DFT results

LDA run on Ti₂NbCN₂ in #156 finished: density of electronic states g(E) within roughly 0.2 eV on either side of the Fermi level = 0.379 states/eV per atom
HSE06@PBE run on InGa₂AlO₆ in #146 finished: calculated direct gap E_g,dir = 4.395 eV
HSE06 run on Rb₃CuC₄ in #139 finished: calculated smallest valence-to-conduction band separation at the same k-point = 3.59 eV, density ρ = 2.55 g/cc, energy relative to competing phases = 345 meV/atom
r2SCAN run on Ca₃EuH₈ in #65 (remark: the magnetic order is undecided) finished: largest atom-resolved magnetic moment = 6.55 μ_B, net magnetization = 0.49 T, Fermi-level spin polarization magnitude = 81 %, energy of the lowest non-ferromagnetic order relative to the ferromagnetic state = 1 meV per magnetic atom